DFT (r2SCAN) gives willemite-II Si3N4 (I-43d) a total magnetization of 0.00 μB per formula unit.

hybrid DFT (HSE06) gives Sr2FeAuP2 (P-6m2) (remark: not the ground state) a total magnetization of 3.35 μB per formula unit.

DFT-PBE gives Np3Ru2Hg (P4/mmm) a total magnetization of 6.45 μB per formula unit.

r²SCAN+rVV10 predicts that SiMnSe4 (C2/m, No. 12) (remark: another spin order may be lower) has a total magnetization of 2.93 μB per formula unit.

DFT (r2SCAN) predicts that Tl2Sn3Se4 (Cm, No. 8) has a total magnetization of 0.00 μB per formula unit.

r²SCAN+U predicts that Sr2CuTeO6 (I4/m) has a total magnetization of 0.00 μB per formula unit.

DFT (r2SCAN) gives RbLu2OF5 (Pm, No. 6) a total magnetization of 0.00 μB per formula unit.

DFT-PBEsol predicts that Fe3Ni5 (R-3m, No. 166) (remark: another spin order may be lower) has a total magnetization of 10.66 μB per formula unit.

DFT (r2SCAN) predicts that Na7O(O2)(PO4) (P213, No. 198) has a total magnetization of 0.00 μB per formula unit.

DFT (r2SCAN) gives SrLaC4 (C2/m, No. 12) a total magnetization of 0.00 μB per formula unit.

r²SCAN+rVV10 gives Sc5Ti6B10C6 (P-3m1, No. 164) a total magnetization of 0.00 μB per formula unit.

DFT-PBE gives K2BaSn4 (I4/mcm) a total magnetization of 0.00 μB per formula unit.

r²SCAN+U+rVV10 gives iron(II) nitrate (C2/c, No. 15) a total magnetization of 0.00 μB per formula unit.

DFT (r2SCAN) gives barium dititanate (Pmmn, No. 59) a total magnetization of 0.00 μB per formula unit.

DFT (r2SCAN) predicts that titanite-type CaAlTaO5 has a total magnetization of 0.00 μB per formula unit.

DFT-PBEsol predicts that VNbO4 (Cmmm) (remark: other calculations of this phase find no net moment) has a total magnetization of 1.88 μB per formula unit.

DFT (r2SCAN) gives Sc4Ta2C5 (Cm) a total magnetization of 0.00 μB per formula unit.

hybrid DFT (HSE06) gives CeLiGe (P63/mmc, No. 194) (remark: another spin order may be lower) a total magnetization of 1.01 μB per formula unit.

r²SCAN+rVV10 predicts that CsAuP (Cmce, No. 64) has a total magnetization of 0.00 μB per formula unit.

r²SCAN+rVV10 predicts that NaSmSe2 (R-3m, No. 166) (remark: 4f moments left out) has a total magnetization of 0.00 μB per formula unit.

DFT-PBE gives Sc5NiSi2 (Cmcm, No. 63) a total magnetization of 0.00 μB per formula unit.

DFT-PBE gives HfFe2 (Fd-3m, No. 227) a total magnetization of 3.05 μB per formula unit.

DFT (r2SCAN) gives CuPbF6 (P-1) a total magnetization of 1.00 μB per formula unit.

r²SCAN+U predicts that BaCr2RuO6 (Cmcm) (remark: the magnetic order is undecided) has a total magnetization of 4.0 μB per formula unit.